First-principles data

Crystal	Space group	Method	Remark	Result
Mn2(BO3)(CO3)	P-1	DFT-r2SCAN	-	volume of the unit cell (20 atoms) 192.0 Å³; volume per atom 9.600 Å³
ZrIr₃Ge₄	Pm	PET-OMat-S (machine-learned potential)	-	volume of the conventional unit cell 137.0 Å³; number of formula units Z 1; volume per atom 17.13 Å³
Sr₂ZnCd₃Ge₂Si₂	C2	PET-OMat-S (machine-learned potential)	-	volume of the conventional unit cell 460.1 Å³; number of formula units Z 2
SnMoTe₄	P2/m	vdW-DF	-	unit cell volume 200.9 Å³; number of atoms in the cell 6; volume per atom 33.48 Å³
Be2Sn2PAs3	C2	DFT-HSE06	-	unit cell volume 343.6 Å³; number of atoms in the cell 16
Rh₂AuZn₂	Pmma	DFT-r2SCAN	-	cell volume V 285.6 Å³; number of formula units Z 4; volume per atom 14.28 Å³
hexagonal Gd2O3	P-3m1	DFT-PBEsol	-	volume of the conventional unit cell (Z = 1) 69.37 Å³
rock-salt CaO	Fm-3m	DFT-PBE	-	unit cell volume 112.8 Å³; number of atoms in the cell 8
B20 PtAl	P2₁3	rVV10	-	volume of the conventional unit cell 121.6 Å³; number of formula units Z 4
Ti₈Co₃Ni	C2/m	DFT-r2SCAN	-	unit cell volume 346.6 Å³; number of formula units Z 2; volume per atom 14.44 Å³
hexacelsian (barium aluminosilicate)	P-3	DFT-r2SCAN	-	cell volume (13 atoms) 190.2 Å³
VF₃ (vanadium(III) fluoride)	Pnma	r2SCAN+U	-	cell volume V (Z = 4) 205.3 Å³; volume per atom 12.83 Å³
Ce₂Rh₃Al	R-3m	MACE-MPA-0 (machine-learned potential)	-	volume of the unit cell (hexagonal axes, 18 atoms) 330.1 Å³
CdP4	P21/c	DFT (LDA)	-	unit cell volume (10 atoms) 195.4 Å³
InBTeF₄	F-43m	DFT-PBEsol	-	unit cell volume (Z = 4) 431.0 Å³
Ta₆PdAu	P4/mmm	PET-OMAD-S (machine-learned potential)	-	cell volume V 274.5 Å³; number of atoms in the cell 16
SrSnO₃ (strontium stannate)	Imma	DFT-r2SCAN	-	volume of the unit cell 266.7 Å³; number of atoms in the cell 20; volume per atom 13.33 Å³
WReSn	I4/mmm	r2SCAN+rVV10	-	cell volume V (12 atoms) 216.3 Å³; volume per atom 18.03 Å³
SrZn4Pd	P-6m2	vdW-DF2	-	unit cell volume (Z = 1) 127.3 Å³
geikielite (magnesium metatitanate)	R-3	DFT-PBEsol	-	volume of the unit cell (hexagonal axes, Z = 6) 306.0 Å³
WMo	R-3m	DFT-PBE	-	cell volume (hexagonal axes, 6 atoms) 98.18 Å³
C₅F₃BrOS	P2₁/c	rVV10	doubtful: it relaxed to a cell whose proportions differ from the given one's by over 8%	unit cell volume (44 atoms) 685.5 Å³; volume per atom 15.58 Å³
TaC	F-43m	PET-MAD-S 1.6 (machine-learned potential)	-	conventional cell volume (Z = 4) 111.8 Å³
BeCN₂	I-42d	DFT-r2SCAN	-	conventional cell volume (32 atoms) 301.4 Å³; volume per atom 9.420 Å³